Calculated properties

Compound  Space group  System  Theory  Remark  Result
ZnHgSn$_{2}$S$_{4}$  R3m  -  DFT-PBEsol  -  volume 26 Å³/atom
NiSO4·H2O  C2/c  at 300 K  r2SCAN+U  -  frequency below which heat is carried in 100 nm grains (50%) 87 cm-1
MoSi2 on Si(111), with segregated Bi  -  -  r2SCAN with HSE06 band edges  this method failed its lab check  electron barrier 0.43 eV; hole barrier 0.69 eV
InSc$_{2}$S$_{4}$  C2/m  -  DFT-r2SCAN  -  bulk modulus 50 GPa
Ga$_{3}$Ba$_{3}$Si  Imm2  -  DFT-r2SCAN  -  spin polarisation of the current, negative for the minority spin 13 %; lowest plasma frequency of any direction 0.91 eV; highest plasma frequency of any direction 1.89 eV; resistivity times mean free path 53.7 10⁻¹⁶ Ω m²; resistivity times mean free path, along the best axis 37.1 10⁻¹⁶ Ω m²; resistivity times mean free path, along the worst axis 159.6 10⁻¹⁶ Ω m²
ZrCoNiGa  F-43m  -  DFT-r2SCAN  -  permittivity at 633 nm (ε1) 9.2; permittivity at 633 nm (ε2) 35
URbGeO$_{5}$  C2/c  -  r2SCAN+U  -  formation energy -2.7 eV/atom
NH$_{4}$Cl  R3m  -  DFT-HSE06  -  calculated least direct gap 6.33 eV
InGa3S6  P31  -  r2SCAN+rVV10  -  density 3.83 g/cm³; energy above competing phases 19 meV/atom; cohesive energy 3.81 eV/atom
Co$_{3}$RhTi$_{4}$  P4/mmm  fixed Sc$_{4}$RhCo$_{3}$ cell  WC  -  density of states within about 0.2 eV of the Fermi level 1.118 states/eV per atom; spin polarisation near the Fermi level 37.39 %; largest spin moment on one atom 1.167 μB
Ba3Sr4O7  Immm  holes  HSE06+SOC  -  Seebeck coefficient at 300 K (doping 1e+18 per cm³) 604 μV/K; Seebeck coefficient at 300 K (doping 1e+19 per cm³) 407 μV/K; Seebeck coefficient at 300 K (doping 1e+20 per cm³) 220 μV/K; Seebeck coefficient at 300 K (doping 1e+21 per cm³) 121 μV/K
C7H3Li2NO4  C2/c  -  r2SCAN+rVV10  -  electron mass (at 2° from [101]) 2.4 m_e; electron mass (along b) 22 m_e; electron mass (at 3° from [10−1]) 35 m_e
hexagonal Hf$_{5}$Si$_{3}$(10$\bar{1}$1) on a trigonal hafnium disulfide (0001) substrate  -  -  r2SCAN+rVV10  this method failed a lab check: work of separation  work of separation 1.35 J/m²
Bi$_{3}$La$_{6}$Sb$_{2}$Se  C2/m  -  r2SCAN+rVV10  -  states at the Fermi level per eV per atom of its element (Se 4p) 0.030
MnWO4  P2/c  (110) surface, ending in O over O  r2SCAN+U  -  calculated gap at face 2.42 eV
UTlK$_{2}$Br$_{6}$  C2/m  -  r2SCAN+U  -  mean Bader charge (K) 0.88 e; mean Bader charge (Tl) 0.71 e; mean Bader charge (U) 2.02 e; mean Bader charge (Br) -0.75 e
Co$_{3}$Fe$_{13}$  P4/mmm  -  r2SCAN+SOC  -  spin magnetisation 2.50 T
Bi$_{2}$BaNa$_{4}$  R$\bar{3}$m  -  r2SCAN+rVV10  -  electron density of states mass 0.078 m_e; effective density of conduction states at 300 K 5.5e+17 per cm³; distance to the next conduction band 1.48 eV; hole mass 0.64 m_e; hole density of states mass 2.0 m_e; effective density of valence states at 300 K 7.2e+19 per cm³
Nb$_{2}$CaLi$_{2}$O$_{7}$  I4/mmm  -  SevenNet-0 (machine-learned potential)  -  lowest optical phonon at the zone centre (negative if imaginary) -128.8 cm⁻¹
YbLiFr$_{2}$I$_{6}$  Fm$\bar{3}$m  -  DFT-HSE06  -  calculated least direct gap 1.29 eV
Al$_{5}$NiTi$_{4}$  P4/mmm  -  DFT-HSE06  -  volume 15 Å³/atom
a-IGO (In:Ga = 67:33)  -  -  r2SCAN+rVV10  a learned potential made the glass  density 6.365 g/cm³; Young's modulus 101.299 GPa; mean coordination of the cations 5.225; mean bond length 2.080 Å; formation energy -1.838 eV/atom
Hf$_{2}$LiNa$_{3}$S$_{6}$  C2/m  scandium dopant on a hafnium site (Sc$_\text{Hf}$)  the study of a defect (r2SCAN, against HSE06's band edges)  -  defect's formation energy in mid-gap, under the growth that favours it -0.03 eV
Ag$_{2}$PO$_{3}$F  C2/c  -  DFT-r2SCAN  -  mean on site force constant (Ag) 51 N/m; mean on site force constant (P) 964 N/m; mean on site force constant (O) 318 N/m; mean on site force constant (F) 203 N/m